MnFeGa (#194) was studied in time-dependent r²SCAN, where its main peak position of the TDDFT energy-loss function equals 19.5 eV.

Within time-dependent r²SCAN, GdPd2Al3 (#191) is found to have a main peak position of the TDDFT energy-loss function of 16.5 eV.

Within time-dependent r²SCAN, InS9 (#148) is found to have a main peak position of the TDDFT energy-loss function of 20.0 eV.

X1-gadolinium oxyorthosilicate was studied in time-dependent r²SCAN, where its main peak position of the TDDFT energy-loss function equals 35.3 eV.